## monoclinic TiNiPt2Al2 in Pm
GGA-PBEsol results
unit cell volume (6 atoms): 83.82 Å³

## tetragonal Nb3O7 in I-4m2
r²SCAN results
unit cell volume (Z = 2): 273.0 Å³

## Ga3InN4 in P-43m
PBE+D3 results
unit cell volume: 102.7 Å³
number of formula units Z: 1

## rhombohedral YbMgS2 in R-3m
r²SCAN results
unit cell volume (hexagonal axes, Z = 3): 238.1 Å³
volume per atom: 19.84 Å³

## trigonal Se in P3221
PBE+D3(BJ) results
unit cell volume (3 atoms): 72.59 Å³

## tetragonal Ti4MnPd3 in P4/mmm
r²SCAN results
unit cell volume (Z = 1): 118.8 Å³
volume per atom: 14.84 Å³

## monoclinic La6Ni2Ru in P21/c
r²SCAN results
unit cell volume (Z = 2): 534.6 Å³
volume per atom: 29.70 Å³

## cubic Cu3ZnCo4O12 in Im-3
r2SCAN+U results
unit cell volume (Z = 2): 349.2 Å³